First-principles data

compound	symmetry	theory	result
Ti4GeC2S	P-6m2, hexagonal	r²SCAN	conventional cell volume (8 atoms) 103.2 Å³
SnGeSi2O8	Pm	rigid-ion Morse (force field)	conventional cell volume 113.5 Å³; number of formula units Z 1
LuAu3	Pmmn, orthorhombic	r²SCAN	conventional cell volume 152.2 Å³; number of atoms in the cell 8
WTeReO9	P3m1, trigonal	PET-OMAD-S (machine-learned potential)	conventional cell volume (Z = 1) 173.8 Å³; volume per atom 14.48 Å³